Hg2 K2 O1 Rb4 in C2/m
functional: r²SCAN
spontaneous magnetization: 0.012 T